{"formula": "AuVF6", "sg": "R-3", "xc": "PBEsol", "mean atomic volume [A^3/atom]": 14}
{"formula": "HfPo", "sg": "P4/nmm", "xc": "r²SCAN+D4", "theoretical density [g/cm³]": 11.58, "signed distance to the hull of all other phases (positive above) [meV per atom]": 19, "DOS at EF [per eV per atom]": 0.80}
{"formula": "Zr8ON2", "sg": "C2/m", "case": "(110) surface, ending in half a plane of O over Zr", "xc": "r2SCAN", "isotropic surface stress f (tensile positive) [N/m]": 2.4}
{"formula": "BiCdSe2I", "sg": "C2/m", "case": "mobile holes (h⁺)", "xc": "r²SCAN + spin-orbit coupling", "remark": "The undoped crystal's own electrons and holes change the coefficient by 10 μV/K or more up to 10¹⁸ per cm³ at 900 K, and the second set's often at heavier doping and lower temperature too. Those values hang on the gap, and on giving electrons and holes the same relaxation time. r2SCAN usually makes a gap too narrow. HSE06 gives these bands a gap of 1.58 eV", "Seebeck coefficient α for a doping density of 1e+18/cm³ at 600 K [uV/K]": 730, "Seebeck coefficient α for a doping density of 1e+19/cm³ at 600 K [uV/K]": 533, "Seebeck coefficient α for a doping density of 1e+20/cm³ at 600 K [uV/K]": 340, "Seebeck coefficient α for a doping density of 1e+21/cm³ at 600 K [uV/K]": 168}
{"formula": "BaAg2HfF8", "sg": "P2/m", "xc": "r2SCAN", "elastic stiffness constant C46 [GPa]": -3.6}
{"formula": "LuWO4Cl", "sg": "P-1", "xc": "r2SCAN", "Frohlich constant for electrons": 4.00, "conduction-band polaron binding energy [meV]": 199, "m*_pol (electron) [m_e]": 4.4, "hole–LO-phonon Fröhlich coupling αh": 5.13, "h⁺ polaron binding energy [meV]": 259, "effective LO phonon energy ħω_LO [meV]": 47}
{"formula": "Li2SiF6", "sg": "P42/mnm", "xc": "r²SCAN shifted to the HSE06 gap", "ordinary index no at 589 nm (E ⊥ c)": 1.38, "refractive index at 589 nm for light polarized along c": 1.39}
{"formula": "TbCd3", "sg": "P63/mmc", "xc": "r2SCAN", "remark": "metallic, and in good metals electrons carry most of the heat", "electronic thermal conductivity from the Wiedemann–Franz law at room temperature [W/mK]": 26, "Pugh ratio (K/G)": 3.10, "compressional wave velocity [km s⁻¹]": 3.22, "transverse speed of sound [km s⁻¹]": 1.53, "mean acoustic wave velocity [km s⁻¹]": 1.72, "Debye temperature [K]": 180, "glass limit of κ_lat [W/mK]": 0.43}
{"formula": "Ca3Mg2Zn9", "sg": "Immm", "xc": "r2SCAN", "compression modulus [GPa]": 56}
{"formula": "Y3NiGa3Si2 (10-10) surface", "sg": "P-62m", "case": "t_film = 5.9 Å", "xc": "HSE06", "WF [eV]": 3.4}
{"formula": "Ba2Ag2Se3", "sg": "C2/m", "xc": "r²SCAN+rVV10", "mean atomic volume [A^3/atom]": 28}
{"formula": "La2In5Bi5", "sg": "C2/m", "xc": "r²SCAN+rVV10", "EFG tensor eigenvalue Vzz for La [×10²¹ V/m²]": 3.12, "(Vxx − Vyy)/Vzz at the La site": 0.73, "La NQCC (absolute value) [MHz]": 15.6, "highest ν_NQR(La) [MHz]": 3.14}
{"formula": "TiNiPdAu", "sg": "I-4m2", "xc": "r2SCAN", "EFG tensor eigenvalue Vzz for Ti [×10²¹ V/m²]": -0.44, "(Vxx − Vyy)/Vzz at the Ti site": 0.00, "Ti NQCC (absolute value) [MHz]": 2.60, "highest ν_NQR(Ti) [MHz]": 0.557, "EFG tensor eigenvalue Vzz for Ni [×10²¹ V/m²]": 0.54, "(Vxx − Vyy)/Vzz at the Ni site": 0.00}
{"formula": "Sc3ON2", "sg": "Immm", "xc": "r2SCAN", "N NQCC (absolute value) [MHz]": 0.125, "highest ν_NQR(N) [MHz]": 0.119}
{"formula": "zinc-blende GaAs", "sg": "F-43m", "case": "O on As's site next to Sn on Ga's site", "xc": "r2SCAN", "relative energy of the most stable configuration found at 4.7 Å separation (q = +2, closest pair set to zero) [eV]": -0.12}
{"formula": "Pd5Cu3", "sg": "Fmmm", "xc": "r2SCAN", "density of states at the Fermi level [per eV per atom]": 0.71}
{"formula": "Ni2SbTe2", "sg": "P63/mmc", "case": "neutral vacancy on the Te sublattice (VTe), Te-rich", "xc": "r²SCAN+rVV10", "unrelaxed formation energy E_f [eV]": 2.12, "change in total magnetic moment [Bohr magnetons]": 0.0}
{"formula": "TlNdSe2", "sg": "R-3m", "xc": "r²SCAN+rVV10", "electron DOS mass mde [m_e]": 2.4, "effective density of states for electrons at room temperature [cm^-3]": 9.4e+19, "CB1–CB2 separation [eV]": 0.55, "hole effective mass [m_e]": 0.29, "mh* (DOS) [m_e]": 0.29, "effective density of states in the valence band at room temperature [cm^-3]": 3.9e+18}
{"formula": "Co10Ge3O16", "sg": "R-3m", "case": "at 600 K", "xc": "r²SCAN+U", "frequency below which phonons contribute 50% of κL in 100 nm grains [cm⁻¹]": 89, "frequency below which phonons contribute 90% of κL in 100 nm grains [cm⁻¹]": 190}
{"formula": "Sc3TeS", "sg": "P21/m", "xc": "r2SCAN", "remark": "metallic, and in good metals electrons carry most of the heat", "Pugh ratio (K/G)": 1.83, "compressional wave velocity [km s⁻¹]": 5.43, "transverse speed of sound [km s⁻¹]": 3.05, "mean acoustic wave velocity [km s⁻¹]": 3.39, "Debye temperature [K]": 365, "glass limit of κ_lat [W/mK]": 0.84}
{"formula": "scheelite-type HfGeO4", "xc": "r2SCAN", "sum of the 0 K compliance matrix elements S11 and S12 [1/TPa]": 2.02, "0 K compliance matrix element S13 [1/TPa]": -0.86, "0 K compliance matrix element S33 [1/TPa]": 3.75}
{"formula": "Cs4Bi2S", "sg": "C2/m", "xc": "r²SCAN+rVV10", "shear modulus of elasticity [GPa]": 9, "E-modulus [GPa]": 22}
{"formula": "FeGa2S4", "sg": "I-4", "xc": "r2SCAN", "average Bader volume per Fe atom [Å3]": 13.4, "average Bader volume per Ga atom [Å3]": 12.5, "average Bader volume per S atom [Å3]": 27.5}
{"formula": "BaPd2Al", "sg": "Pmmn", "xc": "N12", "heat of formation [eV per atom]": -0.6}